DFT results

## Im-3m Li(100) on Cmcm TiSi2(010), fit 3
r²SCAN+rVV10 results
shortest interfacial contact distance: 2.47 Å
work function difference (Li minus TiSi2): -2.37 eV

## antiperovskite Ti3AlN(111)/monoclinic CaGa4O7(110) junction
r²SCAN+rVV10 results
shortest interfacial contact distance: 1.91 Å
interfacial dipole: 0.98 eV

## Fm-3m Al(100) on P42/nmc HfO2(100), fit 4
r²SCAN+rVV10 results
shortest interfacial contact distance: 1.86 Å
interfacial dipole: 1.99 eV

## fcc Cu(111)/orthorhombic GeS(100) junction
r²SCAN+rVV10 results
shortest interfacial contact distance: 2.41 Å
interfacial dipole: 0.74 eV

## Pbam Ru5Si3(010) on Fd-3m Ge(100), fit 2
r²SCAN+rVV10 results
shortest interfacial contact distance: 2.34 Å
interfacial dipole: -0.0983 eV

## Pm-3m NdHg(110) on Fm-3m NaI(100)
r²SCAN+rVV10 results
shortest interfacial contact distance: 3.23 Å
interfacial dipole: 0.771 eV

## tetragonal Pb2ZrTiO6(100) [perovskite (110)]/rhombohedral BaTiO3(11-20) junction
r²SCAN+rVV10 results
shortest interfacial contact distance: 1.97 Å

## tetragonal WSi2(110)/tetragonal BaO2(001) junction
r²SCAN+rVV10 results
shortest interfacial contact distance: 1.77 Å
interfacial dipole: 0.710 eV

## hexagonal NbSe2(0001)/rhombohedral RbErS2(0001) junction
r²SCAN+rVV10 results
shortest interfacial contact distance: 3.32 Å
interfacial dipole: 4.03 eV

## tetragonal InGaAs2(001) [zincblende (100)]/tetragonal MgSiAs2(001) junction, lattice match 2
r²SCAN+rVV10 results
shortest interfacial contact distance: 2.37 Å

## C15 NdMg2(100)/hexagonal AlN(10-10) junction, lattice match 3
r²SCAN+rVV10 results
shortest interfacial contact distance: 2.12 Å
interfacial dipole: -0.932 eV

## P63/mmc Co(0001) on P-3m1 Mg3Sb2(01-11), fit 2
r²SCAN+rVV10 results
shortest interfacial contact distance: 2.50 Å
interfacial dipole: -0.0500 eV

## WC-type MoP(10-10)/cubic MgSe2(100) junction
r²SCAN+rVV10 results
shortest interfacial contact distance: 2.40 Å
interfacial dipole: 0.792 eV

## trigonal GeO2(10-11)/cubic Cs2PbCl6(100) junction
r²SCAN+rVV10 results
shortest interfacial contact distance: 2.88 Å

## cubic CrN(100)/tetragonal InGaAs2(001) [zincblende (100)] junction
r²SCAN+rVV10 results
shortest interfacial contact distance: 1.98 Å

## trigonal GeO2(10-11)/zinc-blende AlSb(110) junction
r²SCAN+rVV10 results
shortest interfacial contact distance: 1.74 Å